With r2SCAN meta-GGA, we obtain for La6PtGa2 (P-62m) a net spin moment of 0.0 μB/atom.
With DFT (PBEsol), we obtain for In3GaAs3P (Cm) an enthalpy of formation of -0.2 eV atom⁻¹.
With r²SCAN+rVV10, we obtain for P-3m1 HfTe2(0001) on P63/mmc Zr3Al3C5(0001) a work of separation of 1.22 J/m^2, a shortest interfacial contact distance of 2.77 angstrom and a contact potential Vc of 1.98 eV.
Calculations on Sr2Au3Bi (Fmmm) with r2SCAN meta-GGA yield an EFG Vzz (Bi) of -41.1 ×10²¹ V/m², a bismuth electric field gradient (EFG) asymmetry parameter of 0.01, a magnitude of e²qQ/h at the Bi site of 419 MHz and a highest Bi NQR frequency of 69.8 MHz.
With r²SCAN shifted to the HSE06 gap, we obtain for calcium thorium hafnium phosphide (Ca3Th2HfP6) (C2/m) a calculated absorption edge offset above Eg of 0.63 eV, an absorption threshold for vertical transitions at α = 10 μm⁻¹ of 1.38 eV, a direct-transition absorption coefficient α(589 nm) of 27 per μm and an ideal solar cell efficiency for a 0.5 μm thick absorber with direct absorption only of 8.8 %.
With r2SCAN meta-GGA, we obtain for HfO2 (Pca21) a DOS effective mass md* of the conduction band of 6.0 m_e, a CB effective density of states at 300 K of 3.7e+20 cm^-3, an energy of the next conduction band above the lowest one of 0.00 eV, a mh of 2.2 m_e, a valence-band density-of-states effective mass of 2.7 m_e and a valence band effective density of states Nv at 300 K of 1.1e+20 cm^-3.
Calculations on Li4Gd3Si4 (Immm) with r2SCAN meta-GGA yield an enthalpy of formation of -0.6 eV atom⁻¹.
Calculations on lanthanum telluride (LaTe3) (Cmcm) with vdW-DF3-opt2 yield an enthalpy of formation of -1.1 eV atom⁻¹.
With r2SCAN meta-GGA, we obtain for intermetallic Y5Ga2Sn (I4/mcm) a theoretical density of 5.46 g/cm³.
With r2SCAN meta-GGA, we obtain for strontium calcium tin nitride (Sr4Ca3Sn3N2) (Cmmm) a real part of the dielectric constant at a wavelength of 633 nm of 7.9 and an optical dielectric constant (imaginary part, 633 nm) of 11.
Calculations on magnesium cobalt manganese oxide (MgCoMn3O8) (R-3m) with r²SCAN+U yield a Co local moment of -2.63 μB and a Mn local moment of 2.69 μB.
With r²SCAN+rVV10, we obtain for KCmSe2 (R-3m) an energy above the convex hull of 0.0 meV/atom, a cohesion energy of 4.56 eV atom⁻¹, a theoretical density of 6.20 g/cm³, a total magnetic moment of 0.00 μB per formula unit and a heat of formation with spin-orbit effects included of -1.932 eV atom⁻¹.